DFT results

Within HSE06+D3(BJ), Hf2TaSe3Te3 (P3m1) is found to have a cell volume (9 atoms) of 219.8 Å³ and a volume per atom of 24.42 Å³.

Within r2SCAN, CoSi (Pmmn) is found to have a unit cell volume (4 atoms) of 43.80 Å³.

TiGe2 (P6222) was studied in PBEsol, where its cell volume (9 atoms) equals 139.3 Å³.

Ga4PAs2Sb (R3m) was studied in r²SCAN+SOC, where its volume of the unit cell (hexagonal axes) equals 565.6 Å³ and its number of formula units Z equals 3.

ScZrSi2Bi2 (P4mm) was studied in LDA, where its cell volume V equals 124.7 Å³ and its number of formula units Z equals 1.

Within PBEsol, Nb5Au3 (P4/mmm) is found to have a volume of the conventional unit cell (Z = 1) of 137.0 Å³.

Within EAM (force field), Ta6PtPd (P4/mmm) is found to have a volume of the unit cell of 142.8 Å³ and a number of formula units Z of 1.

Within r2SCAN, BaRhPd4As3 (Cmcm) is found to have a conventional cell volume (Z = 4) of 671.8 Å³.

filled skutterudite ThFe4P12 was studied in r2SCAN, where its conventional cell volume (Z = 2) equals 471.2 Å³.

hexagonal BN was studied in r²SCAN+rVV10, where its conventional cell volume equals 35.39 Å³, its number of formula units Z equals 2 and its volume per atom equals 8.847 Å³.

Within PBEsol+D3, ordered In0.5Ga0.5Te (P-6m2) is found to have a unit-cell volume of 256.2 Å³, a number of atoms in the cell of 8 and a volume per atom of 32.02 Å³.

Within HSEsol, LaPdZn (Pnma) is found to have a volume of the unit cell of 253.0 Å³, a number of atoms in the cell of 12 and a volume per atom of 21.08 Å³.

ordered Ba0.75Sr0.25Po (Pm-3m) was studied in LAK, where its unit-cell volume equals 377.8 Å³, its number of atoms in the cell equals 8 and its volume per atom equals 47.23 Å³.

SnSi3 (P2/m) was studied in GFN1-xTB (tight binding), where its cell volume equals 192.4 Å³, its number of formula units Z equals 2 and its volume per atom equals 24.06 Å³.

Within HSE06, BaZrSe3 (Cmmm) is found to have a unit cell volume of 578.1 Å³ and a number of formula units Z of 4.

InAl3NSb3 (R3m) was studied in PBEsol, where its cell volume (hexagonal axes) equals 609.2 Å³ and its number of formula units Z equals 3.